DFT results

- La2IrO6 [P2/c]: r2SCAN unit-cell volume 266.0 Å³, number of formula units Z 2, volume per atom 14.78 Å³
- Ga2CrGeO8 [Amm2]: r2SCAN unit-cell volume 270.2 Å³, number of formula units Z 2
- NiPdGeSi [Pmn21]: r2SCAN unit-cell volume (Z = 2) 113.0 Å³
- AuGeAs [R3m]: PBEsol unit-cell volume (hexagonal axes) 214.3 Å³, number of formula units Z 3, volume per atom 23.81 Å³
- rutile-type SiO2: SevenNet-0 (machine-learned potential) unit-cell volume 48.21 Å³, number of formula units Z 2
- SnSiO4 [Cmmm]: PET-MAD-S 1.6 (machine-learned potential) unit-cell volume 118.5 Å³, number of formula units Z 2
- Ga4AsSb3 [Pmm2]: TPSS unit-cell volume 223.0 Å³, number of formula units Z 1
- Rb4CrTe3 [Cmcm]: r2SCAN unit-cell volume 1669 Å³, number of formula units Z 4
- LaPtAuSi2 [P4/nmm]: PET-OMat-S (machine-learned potential) unit-cell volume 191.1 Å³, number of atoms in the cell 10, volume per atom 19.11 Å³
- Ba6CoNi2Ge3 [Cm]: HSEsol (remark: doubtful) unit-cell volume 869.7 Å³, number of atoms in the cell 24
- Fe2CoAl2Ga2 [Fmmm]: PET-OMAD-S (machine-learned potential) unit-cell volume 356.3 Å³, number of atoms in the cell 28
- Rb4ZrS4 [P-421c]: PBE unit-cell volume 648.0 Å³, number of atoms in the cell 18
- Fe2RhPt3Ni2 [Cmmm]: SevenNet-0 (machine-learned potential) unit-cell volume 212.5 Å³, number of atoms in the cell 16
- Pt3CuZn4 [I4/mmm]: r2SCAN unit-cell volume 221.1 Å³, number of atoms in the cell 16
- Na3Sn2ClF6 [R-3c]: r²SCAN+D3 unit-cell volume (hexagonal axes) 1184 Å³, number of formula units Z 6
- Ba23GeSb8(BO3)8 [P3m1]: r2SCAN unit-cell volume (Z = 1) 1589 Å³, volume per atom 24.83 Å³
- K4Ni7In2 [R-3m]: PBE unit-cell volume (hexagonal axes) 906.8 Å³, number of formula units Z 3
- Mg2PdPt [P4/mmm]: r2SCAN unit-cell volume (Z = 1) 62.20 Å³
- TeSePtS6 [Cm]: r²SCAN+D3(BJ) unit-cell volume 398.1 Å³, number of atoms in the cell 18
- CaTiSe3 [Pm-3m]: PBEsol unit-cell volume 119.4 Å³, number of atoms in the cell 5
- FeCo3PdNi3 [P4mm]: PBE unit-cell volume (Z = 1) 93.10 Å³
- LiPdH [P4/mmm]: r2SCAN unit-cell volume (Z = 1) 30.27 Å³
- NdCuO3 [C2/m]: r2SCAN unit-cell volume (Z = 4) 268.4 Å³, volume per atom 13.42 Å³
- ZnB2C8N8 [P-3m1]: PET-OMAD-S+D3(BJ) (machine-learned potential) unit-cell volume 280.1 Å³, number of atoms in the cell 19